LAK run on InS (I4/mmm), at 0.5 GPa finished: calculated smallest direct gap = 1.880 eV [measured: InS (β, orthorhombic) at ambient pressure: smallest direct gap 2.58 eV]
r²SCAN run on RhTaP (Pnma) finished: width of the hyperbolic range of photon energy = 0.00 eV, chroma C* = 3, lightness L* = 77, redness a* = 1, yellowness b* = 2, least plasma energy over polarisations = 3.07 eV
r²SCAN run on Sn₂ZnBa₂ (C2/m) finished: unscreened plasma energy of free electrons = 1.61 eV, least unscreened plasma energy over polarisations = 0.82 eV, lowest plasmon = 10.06 eV, sunlight absorbed by an opaque piece = 56 %, daylight through a 10 nm film = 29 %, width of hyperbolic range = 0.08 eV
r²SCAN run on YRhTe (F-43m) finished: net moment = 0.00 μB per atom
r²SCAN run on Rh₅Zr₂As (Pbam) finished: reflectance (450 nm) = 53 %, reflectance (550 nm) = 55 %, reflectance (633 nm) = 55 %, reflectance (650 nm) = 55 %
r²SCAN run on Fe₁₄MnSi (Cmmm) finished: shear modulus = 69 GPa
HSE run on BiLuO₃ (R3̄), in the unit cell of LaBiO₃ finished: calculated band gap = 4.11 eV
r2SCAN+rVV10 run on K (110) bonded to Sr-terminated orthorhombic perovskite-structured SrHfO₃ (101) (remark: this method failed a lab check: a work of adhesion's change between two substrates) finished: work of separation = 0.39 J/m², work of adhesion (at most twice the metal's surface energy) = 0.26 J/m², contact angle = 0 degrees
r²SCAN run on KInSe₂O₆ (Pnma) finished: electron mass (along b) = 0.49 m_e, electron mass (along c) = 0.80 m_e, electron mass (along a) = 3.1 m_e
r²SCAN run on Zn₂HgS₃ (Fdd2) finished: electronic permittivity = 6.40, ionic permittivity = 5.33, refractive index = 2.53, birefringence = 0.028, reflectance below the gap = 0.188, electronic polarisability = 19.8 Å³ per formula unit
r²SCAN run on In₂KTlO₂ (Cm), at 4 GPa finished: density of states within about 0.2 eV of the Fermi level = 0.080 states/eV per atom
r²SCAN run on Au₂CuMg (P4/mmm) finished: quadrupole coupling size (Cu) = 6.34 MHz, highest NQR line (Cu) = 3.17 MHz
r2SCAN+U run on CrInO₄ (Cmcm) finished: mean spins with what they induce (Cr) = 1 μB
r²SCAN run on Sc8CO4N3 (R-3m) finished: wavelength (dip in reflectance) = 540 nm, reflectance (dip in reflectance) = 3 %
r2SCAN+rVV10 run on TaSe2I2 (C2/m) finished: calculated band gap = 1.09 eV
r2SCAN+D4 run on W₆PoSe₅S₆ (C2/m) finished: shear modulus = 36 GPa, Young's modulus = 87 GPa
r²SCAN run on Mg2SnZnO4 (Pmm2) finished: static permittivity = 25.9
HSE run on SrPH (R3m) finished: energy of formation = -0.83 eV per atom
r2SCAN+rVV10 run on Ce₃LaK₄S₈ (R3̄m) finished: energy above hull = 0.0 meV/atom, cohesive energy = 5.01 eV/atom, density = 3.59 g/cm³
r²SCAN run on Al₂InBN₄ (P4̄2m), uniaxially strained by +1.2% along [001] finished: lattice constant a = 4.365 Å, lattice constant c = 4.324 Å, density = 4.749 g/cm³, mean distance to the nearest neighbour = 1.781 Å, shortest distance from N to its first shell of neighbours = 1.666 Å, longest distance from N to its first shell of neighbours = 1.666 Å
HSE run on CaSe (P6₃/mmc) finished: calculated smallest direct gap = 3.555 eV [measured: CaSe (phase not stated): smallest direct gap 4.9 eV (2 K, at X)]
r²SCAN run on LiBiTi2O6 (R3) finished: energy above hull = 59 meV/atom, cohesive energy = 5.67 eV/atom, density = 5.91 g/cm³, formation energy with spin-orbit coupling = -2.591 eV/atom
r2SCAN+rVV10 run on C₁₅H₈ClNO₂ (P1̄) finished: bulk modulus = 13 GPa
r2SCAN+U run on UK₃Cl₆ (P2₁/c) finished: volume = 32.5 Å³ per atom